Tl<sub>2</sub>NiH<sub>4</sub> (space group I4/mmm) was studied in PET-OMat-S (machine-learned potential), where its mean atomic volume equals 15.0 Å³ per atom. Ir2CuAl8 (space group Immm) was studied in DFT-r2SCAN, where its mean atomic volume equals 14.9 Å³ per atom. Within DFT-r2SCAN, Ti<sub>2</sub>GaSb<sub>3</sub> (space group P-4m2) is found to have a mean atomic volume of 20.3 Å³ per atom. Within DFT-r2SCAN, CaLa8Ir4 (space group C2/m) is found to have a mean atomic volume of 35.2 Å³ per atom.